Ti2C (dititanium carbide) (Pnma, orthorhombic) by r²SCAN → hull distance 26 meV/atom, cohesive energy per atom 6.39 eV atom⁻¹, electronic DOS g(E_F) 0.67 per eV per atom, Sommerfeld parameter γ from the bare DOS at E_F 4.77 mJ/(mol K²), density ρ 4.50 g cm⁻³
intermetallic Fe2NiPt6 (Fmmm, orthorhombic) by r²SCAN → hull distance 1 meV/atom, cohesive energy per atom 5.63 eV atom⁻¹, electronic DOS g(E_F) 0.43 per eV per atom, Sommerfeld parameter γ from the bare DOS at E_F 9.09 mJ/(mol K²), density ρ 17.4 g cm⁻³, formation enthalpy with spin-orbit coupling -0.266 eV atom⁻¹
Ba3Pt3Zn2 (Cmcm) by r²SCAN → hull distance 54 meV/atom, cohesive energy per atom 3.99 eV atom⁻¹, electronic DOS g(E_F) 0.45 per eV per atom, Sommerfeld parameter γ from the bare DOS at E_F 8.48 mJ/(mol K²), density ρ 8.61 g cm⁻³, formation enthalpy with spin-orbit coupling -0.681 eV atom⁻¹
intermetallic TiV6W5 (Immm, orthorhombic) by r²SCAN → hull distance 17 meV/atom, cohesive energy per atom 6.10 eV atom⁻¹, electronic DOS g(E_F) 0.95 per eV per atom, Sommerfeld parameter γ from the bare DOS at E_F 26.8 mJ/(mol K²), density ρ 12.14 g cm⁻³, formation enthalpy with spin-orbit coupling -0.044 eV atom⁻¹
intermetallic Sr2Pd2Cu15 (R-3m, rhombohedral) by r²SCAN → hull distance 44 meV/atom, cohesive energy per atom 3.78 eV atom⁻¹, electronic DOS g(E_F) 0.31 per eV per atom, Sommerfeld parameter γ from the bare DOS at E_F 14.1 mJ/(mol K²), density ρ 8.17 g cm⁻³
neodymium nickel carbide (NdNiC) (P42/mmc, tetragonal) by PBEsol+DMFT at 600 K with a fixed double counting (remark: 4f levels left out) → smaller of the magnetic-ion shares of the valence and conduction band edge states in DMFT, taken as 0 when no gap exists or a wide band sets it 0.00 %, electronic heat capacity coefficient by DMFT 2.7 mJ/(mol K²)
hafnium titanium arsenide (HfTi3As2) (I4mm, tetragonal) by PBEsol+DMFT at 600 K with a fixed double counting → smaller of the magnetic-ion shares of the valence and conduction band edge states in DMFT, taken as 0 when no gap exists or a wide band sets it 0.00 %, electronic heat capacity coefficient by DMFT 10.02 mJ/(mol K²)
potassium indium telluride (KInTe2) (I4/mcm, tetragonal) by r2SCAN+rVV10 → constant-volume heat capacity at 50 K 54.4 J/(mol K), constant-volume heat capacity at 100 K 82.4 J/(mol K), constant-volume heat capacity at 200 K 94.8 J/(mol K), constant-volume heat capacity at 298 K 97.6 J/(mol K), constant-volume heat capacity at 600 K 99.2 J/(mol K), constant-volume heat capacity at 1000 K 99.6 J/(mol K)
hafnium titanium nitride (Hf4TiN4) (I4/m, tetragonal) by r²SCAN → hull distance 53 meV/atom, cohesive energy per atom 7.19 eV atom⁻¹, electronic DOS g(E_F) 0.40 per eV per atom, Sommerfeld parameter γ from the bare DOS at E_F 8.55 mJ/(mol K²), density ρ 12.13 g cm⁻³, formation enthalpy with spin-orbit coupling -1.709 eV atom⁻¹
ordered CaCu2Sn1.5Ge0.5 (P-4m2, tetragonal) by r²SCAN → hull distance 58 meV/atom, cohesive energy per atom 3.64 eV atom⁻¹, electronic DOS g(E_F) 0.36 per eV per atom, Sommerfeld parameter γ from the bare DOS at E_F 4.25 mJ/(mol K²), density ρ 6.30 g cm⁻³, formation enthalpy with spin-orbit coupling -0.299 eV atom⁻¹
calcium chromium oxide (Ca2Cr3O8) (P-1, triclinic) by r2SCAN+U → constant-volume heat capacity at 50 K 20 J/(mol K), constant-volume heat capacity at 100 K 77 J/(mol K), constant-volume heat capacity at 200 K 182 J/(mol K), constant-volume heat capacity at 298 K 240 J/(mol K), constant-volume heat capacity at 600 K 299 J/(mol K), constant-volume heat capacity at 1000 K 315 J/(mol K)
Mn7Sn(PO4)12 (P1, triclinic) by r2SCAN+U → hull distance 87 meV/atom, electronic DOS g(E_F) 0.30 per eV per atom, Sommerfeld parameter γ from the bare DOS at E_F 48.3 mJ/(mol K²), density ρ 3.48 g cm⁻³